compound  symmetry  system  theory  remark  result
InCu₂F₆  Pnnm, No. 58  -  DFT-r2SCAN  -  magnetic moment per atom 0.11 μB/atom
Ag6Ga  C2/m  -  DFT-PBEsol  without LO-TO splitting  highest phonon wavenumber at q = 0 (without LO–TO splitting) 167 cm-1
Ge₄Si₃C  Pm, No. 6  (100)-plane biaxial strain: -3.6%  DFT-PBEsol  -  lowest zone-center optical phonon frequency (negative if imaginary) 41.40 cm-1
SnCdKCs  Amm2, No. 38  neutral cesium vacancy (VCs), 32-atom simulation cell  DFT-r2SCAN  doubtful: the moment doesn't fit the electron count, so bands are partly filled on this k-mesh  total magnetization of the cell 0.752 μ_B; largest single-site spin moment (m_max) 0.189 μ_B